| Compound | Space group | Functional | Calculated E$_g$ (direct) [eV] | Hole conductivity effective mass (directional harmonic mean) [m_0] |
|---|---|---|---|---|
| CuHg$_2$InSe$_4$ | Cm, no. 8 | HISS | 0.680 | 0.212 |